Computed values

[r²SCAN] UTlRbO4 (I4mm): formation enthalpy = -2.56 eV atom⁻¹
[r²SCAN] La2FeAlO6 (R32): formation enthalpy = -3.18 eV atom⁻¹
[r2SCAN with HSE06 band edges] Tm on β-Ga2O3(100) (remark: this method failed its lab check; 4f levels left out): Schottky barrier height for electrons = -0.12 eV, Schottky barrier height for holes = 4.31 eV
[r²SCAN] ZnCa2 (I4/mmm): (ρλ)_max (worst transport axis) = 14.7 ×10⁻¹⁶ Ω m²
[r²SCAN] HfTiMn4 (R3m): mass density = 8.29 g/cc
[r²SCAN] PdRhLa2P2O2 (P-4m2): bulk elastic modulus = 101 GPa
[r2SCAN+U] Sr3YCoO6 (R-3c): bulk elastic modulus = 122 GPa
[r²SCAN] Ni5MgAs2 (Immm): ħω_p = 2.93 eV, r.m.s. Fermi speed = 2.82 ×10⁵ m/s, bulk resistivity × electron mean free path = 18.5 ×10⁻¹⁶ Ω m², minimum plasma frequency = 2.60 eV, ħω_p (max) = 3.10 eV, ρλ product along the best axis = 15.9 ×10⁻¹⁶ Ω m²
[r²SCAN] ZrTi3Bi2 (C2/m): Bader partial charge averaged over Zr sites = 0.99 e, Bader partial charge averaged over Ti sites = 0.57 e, Bader partial charge averaged over Bi sites = -1.36 e
[r²SCAN] CoGeOSe (Pca21): shortest Ge–O bond length = 1.90 Å, shortest Co–O bond length = 1.94 Å, shortest Co–Se bond length = 2.40 Å
[GGA-PBEsol] ScNbC2 (P63/mmc): elastic stiffness coefficient c33 = 347.2 GPa, elastic stiffness coefficient c44 = 171.6 GPa, ν_H = 0.242, polycrystalline longitudinal elastic wave velocity v_l = 8.585 km/s, polycrystalline transverse sound velocity = 5.010 km/s, Debye temperature from elastic constants = 733.2 K
[r2SCAN+rVV10] NiAl(110) on KCl(110) (rock salt structure) (remark: this method failed a lab check: a work of adhesion's change between two substrates): work of separation W_sep = 0.34 J/m², work of adhesion (limited to the metal's work of cohesion) = 0.34 J/m², Young contact angle θ_Y = 146 deg